Calculated properties

crystal & space group & theory & result \\
\hline
GaNiDy$_{3}$Se$_{7}$ & P6$_{3}$ & r²SCAN & electron mass (in the ab plane) 6.6 m_e; electron mass (along c) 5.5 m_e \\
Ni$_{5}$SnO$_{10}$B$_{2}$ & Pnma & r2SCAN+U & electron mass (along b) 0.45 m_e; electron mass (along a) 0.52 m_e; electron mass (along c) 0.55 m_e \\